DFT results

r2SCANh predicts that Ca1 Hf2 O12 Sr1 Ta4 [Pmmm] has a unit cell volume of 500.8 Å³ and a number of atoms in the cell of 40.

HSE predicts that Re2FeSn3 [Cmmm] (remark: doubtful) has a unit-cell volume of 238.8 Å³, a number of atoms in the cell of 12 and a volume per atom of 19.90 Å³.

MACE-MPA-0 (machine-learned potential) predicts that Al2 Cu4 Hf1 Zn1 [P4/mmm] has a unit cell volume (8 atoms) of 113.7 Å³.

r²SCAN predicts that Ge7 Sn1 [P-43m] has a volume of the unit cell of 194.6 Å³ and a number of formula units Z of 1.

r2SCAN+rVV10 predicts that Fe1 I1 Mn1 Se2 [R3m] has a volume of the conventional unit cell (hexagonal axes, Z = 3) of 384.8 Å³ and a volume per atom of 25.65 Å³.

r²SCAN gives Li2 Ni1 O2 [Immm] a unit cell volume (10 atoms) of 92.01 Å³.

PET-OMAD-S (machine-learned potential) gives Ca3 Cu1 Pt1 [P2₁/m] a unit cell volume of 244.5 Å³ and a number of formula units Z of 2.

LDA predicts that Al2 As3 In2 N1 [P-4m2] has a cell volume V of 172.8 Å³ and a number of atoms in the cell of 8.

GGA-PBE gives diniobium pentoxide [P2/m] a conventional cell volume (Z = 1) of 97.68 Å³.

r2SCAN+rVV10 predicts that Au1 Cd1 Cs1 Te2 [Cmme] has a cell volume V of 713.4 Å³ and a number of formula units Z of 4.

r2SCAN+SOC predicts that Ba1 In1 Pd1 Sn2 [I4mm] has a unit cell volume (10 atoms) of 272.2 Å³ and a volume per atom of 27.22 Å³.

GGA-PBEsol gives Cd1 Hg1 Pb2 Se4 [I-42m] a unit cell volume of 534.4 Å³, a number of atoms in the cell of 16 and a volume per atom of 33.40 Å³.

r2SCAN+rVV10 gives TlGa2(BO3)3 [P-3c1] a unit cell volume of 282.9 Å³ and a number of atoms in the cell of 30.

BEEF-vdW gives Ag5 Au3 V2 [Amm2] a volume of the conventional unit cell of 358.4 Å³ and a number of formula units Z of 2.

HSE gives copper germanium sulphide [Cmc2₁] a cell volume V of 447.8 Å³, a number of formula units Z of 4 and a volume per atom of 18.66 Å³.

r²SCAN predicts that Ag2 Cd2 Mg1 [C2/m] has a conventional cell volume (10 atoms) of 188.6 Å³ and a volume per atom of 18.86 Å³.

r²SCAN gives Er3 Ge3 Ru2 [Cmcm] a unit cell volume of 622.7 Å³, a number of atoms in the cell of 32 and a volume per atom of 19.46 Å³.

rev-vdW-DF2 gives CdSn3O4 [P4mm] a volume of the unit cell (8 atoms) of 144.3 Å³ and a volume per atom of 18.04 Å³.

GGA-PBEsol gives Co1 Cr1 Fe1 O6 Sc1 [R3] a volume of the unit cell (hexagonal axes, Z = 3) of 291.1 Å³.

r2SCAN+rVV10 gives Br1 Cs2 F4 Lu1 [P4/mmm] a unit-cell volume (8 atoms) of 198.1 Å³.

r²SCAN predicts that SrCrS2 [P4/nmm] has a unit-cell volume (8 atoms) of 183.2 Å³.

SevenNet-l3i5 (machine-learned potential) predicts that Cd2 O8 Sn3 [C2/m] has a conventional cell volume (26 atoms) of 370.8 Å³.

PET-OMAD-S (machine-learned potential) predicts that As1 H1 Zn2 [P4/mmm] has a volume of the conventional unit cell (Z = 1) of 55.36 Å³.

r²SCAN gives Sr2AgAl [C2] a cell volume of 263.5 Å³ and a number of formula units Z of 2.

r2SCAN+rVV10 predicts that Hg2 Np1 O4 [P-1] has a conventional cell volume (7 atoms) of 115.5 Å³.

PET-OMat-S (machine-learned potential) predicts that Co4 Hf5 W1 [P4/mmm] has a unit cell volume of 163.0 Å³ and a number of formula units Z of 1.

r2SCAN+rVV10 gives Ag1 Hf1 Zr4 [P4/mmm] a volume of the unit cell (6 atoms) of 130.8 Å³.

r²SCAN predicts that Ge1 Mg4 Se5 [I4/m] has a cell volume (20 atoms) of 419.6 Å³.

r²SCAN gives Rh1 V1 [Cmmm] a unit cell volume of 107.4 Å³ and a number of formula units Z of 4.

PET-MAD-S 1.6 (machine-learned potential) predicts that Hf4 Ru1 [P-1] has a conventional cell volume of 100.3 Å³ and a number of atoms in the cell of 5.

HSE06+D3 predicts that S16 Ti1 W7 [P-6m2] has a unit cell volume (Z = 1) of 403.4 Å³ and a volume per atom of 16.81 Å³.

PET-OMat-S (machine-learned potential) predicts that zinc-blende ZnS [F-43m] has a volume of the unit cell (Z = 4) of 161.6 Å³.